Computed values

Q: What does r2SCAN+rVV10 give for Tl2(HF2)F [Immm]?
A: The in-plane m$_e$* is 0.62 m0, the density of states effective mass for electrons is 0.87 m0, the N$_c$ at room temperature is 2e+19 cm⁻³, the energy difference between the first and second conduction bands is 0.09 eV, the hole eff. mass is 1.7 m0 and the in-plane hole effective mass is 1.1 m0.

Task: estimate the r2SCAN+rVV10 result for SmSI [R$\bar{3}$m] (300 K).
Answer: frequency at which the normalised accumulated lattice thermal conductivity reaches 50% 36 1/cm and frequency at which the normalised accumulated lattice thermal conductivity reaches 90% 94 1/cm

Task: estimate the r2SCAN+rVV10 result for BaYAuTe2Se [Cmcm].
Answer: conduction-band effective mass 0.65 m0

Q: What does r2SCAN+rVV10 give for intermetallic Sr$_8$RhAg$_2$ [C2/m]?
A: The d$_{NN}$(Ag–Ag) is 2.86 Å, the shortest Sr–Rh bond length is 2.87 Å and the shortest Sr–Ag bond length is 3.19 Å.